Computed values

Compound	Symmetry	Case	Method	Remark	Result
Cs₂Te₂	Pbam	N substitutional on Te	r²SCAN+rVV10 with HSE06 band edges	-	zero-phonon line for hole capture in charge state -1 1.22 eV; lattice relaxation energy for hole capture by the -1 charge state 0.37 eV; average phonon energy for hole capture in charge state -1 26 meV; classical activation energy for non-radiative capture of a hole by the defect with charge -1 0.48 eV; emission peak energy for radiative hole capture in charge state -1 0.85 eV; PL FWHM (300 K, hole capture, initial charge -1) 0.34 eV
La₂MgGeO₆	R3̄	missing La atom	r²SCAN with HSE06 band edges	-	ZPL energy for electron capture by the -2 charge state 4.48 eV; lattice relaxation energy for electron capture by the -2 charge state 1.20 eV; ⟨ħω⟩ (e⁻ capture, initial q = -2) 53 meV; lower bound on the HR factor for electron capture at charge -2 22.5; classical barrier for nonradiative electron capture in the -2 charge state 2.25 eV; luminescence peak if a centre of charge -2 captures an electron radiatively 3.28 eV
spodumene (LiAlSi₂O₆)	-	missing Si atom	r²SCAN with HSE06 band edges	further charges may be stable	ZPL energy for electron capture by the -3 charge state 3.55 eV; lattice relaxation energy for electron capture by the -3 charge state 1.50 eV; ⟨ħω⟩ (e⁻ capture, initial q = -3) 85 meV; lower bound on the HR factor for electron capture at charge -3 17.7; classical barrier for nonradiative electron capture in the -3 charge state 0.70 eV; luminescence peak if a centre of charge -3 captures an electron radiatively 2.05 eV
LiAg₂PS₄	I4̄2m	Cl substitutional on S	r²SCAN with HSE06 band edges	-	ZPL energy for electron capture by the 0 charge state 1.52 eV; lattice relaxation energy for electron capture by the 0 charge state 0.85 eV; ⟨ħω⟩ (e⁻ capture, initial q = 0) 34 meV; lower bound on the HR factor for electron capture at charge 0 24.6; classical barrier for nonradiative electron capture in the 0 charge state 0.13 eV; luminescence peak if a centre of charge 0 captures an electron radiatively 0.68 eV
MgCN2	P63/mmc	Dy on Mg's site	r²SCAN with HSE06 band edges	further charges may be stable	zero-phonon line for hole capture in charge state -1 3.80 eV; lattice relaxation energy for hole capture by the -1 charge state 1.52 eV; average phonon energy for hole capture in charge state -1 91 meV; lower bound on the HR factor for hole capture at charge -1 16.8; classical activation energy for non-radiative capture of a hole by the defect with charge -1 0.85 eV; emission peak energy for radiative hole capture in charge state -1 2.28 eV
wurtz-stannite Li₂CdSiS₄	-	Li on the Cd site	r²SCAN with HSE06 band edges	-	ZPL energy for electron capture by the 0 charge state 2.97 eV; lattice relaxation energy for electron capture by the 0 charge state 0.70 eV; ⟨ħω⟩ (e⁻ capture, initial q = 0) 44 meV; lower bound on the HR factor for electron capture at charge 0 16.0; classical barrier for nonradiative electron capture in the 0 charge state 1.84 eV; luminescence peak if a centre of charge 0 captures an electron radiatively 2.27 eV
Li3NbO4	I-43m	O vacancy, site 24g at 0.12 0.12 0.64	hybrid DFT (HSE06)	further charges may be stable	zero-phonon line for hole capture in charge state +1 3.54 eV; lattice relaxation energy for hole capture by the +1 charge state 1.25 eV; average phonon energy for hole capture in charge state +1 68 meV; lower bound on the HR factor for hole capture at charge +1 18.4; classical activation energy for non-radiative capture of a hole by the defect with charge +1 1.05 eV; emission peak energy for radiative hole capture in charge state +1 2.30 eV
MoO₃	P6₃/m	W substitutional on Mo	r²SCAN with HSE06 band edges	further charges may be stable	ZPL energy for electron capture by the +1 charge state 3.36 eV; lattice relaxation energy for electron capture by the +1 charge state 1.12 eV; ⟨ħω⟩ (e⁻ capture, initial q = +1) 62 meV; lower bound on the HR factor for electron capture at charge +1 18.0; classical barrier for nonradiative electron capture in the +1 charge state 1.13 eV; luminescence peak if a centre of charge +1 captures an electron radiatively 2.25 eV
kesterite-type Cu₂ZnSnSe₄	-	Sn on the Zn site	r²SCAN with HSE06 band edges	further charges may be stable	zero-phonon line for hole capture in charge state +1 0.52 eV; lattice relaxation energy for hole capture by the +1 charge state 0.21 eV; average phonon energy for hole capture in charge state +1 18 meV; lower bound on the HR factor for hole capture at charge +1 11.9; classical activation energy for non-radiative capture of a hole by the defect with charge +1 0.11 eV; emission peak energy for radiative hole capture in charge state +1 0.31 eV
CdZn₄Se₅	I4̄m2	Se on the Cd site	r²SCAN with HSE06 band edges	-	ZPL energy for electron capture by the +1 charge state 1.62 eV; lattice relaxation energy for electron capture by the +1 charge state 0.48 eV; ⟨ħω⟩ (e⁻ capture, initial q = +1) 19 meV; lower bound on the HR factor for electron capture at charge +1 25.3; classical barrier for nonradiative electron capture in the +1 charge state 0.67 eV; luminescence peak if a centre of charge +1 captures an electron radiatively 1.14 eV
cubic Y₂O₃	Ia3̄	Mg substitutional on Y, site 24d at 0.28 0 0.25	DD-RSH-CAM	further charges may be stable	ZPL energy for electron capture by the 0 charge state 4.74 eV; lattice relaxation energy for electron capture by the 0 charge state 1.49 eV; ⟨ħω⟩ (e⁻ capture, initial q = 0) 48 meV; lower bound on the HR factor for electron capture at charge 0 30.9; classical barrier for nonradiative electron capture in the 0 charge state 1.78 eV; luminescence peak if a centre of charge 0 captures an electron radiatively 3.25 eV
sulvanite Cu₃NbTe₄	-	Mg substitutional on Cu	r²SCAN+rVV10 with HSE06 band edges	further charges may be stable	zero-phonon line for hole capture in charge state 0 1.02 eV; lattice relaxation energy for hole capture by the 0 charge state 0.03 eV; emission peak energy for radiative hole capture in charge state 0 0.99 eV; PL FWHM (300 K, hole capture, initial charge 0) 0.10 eV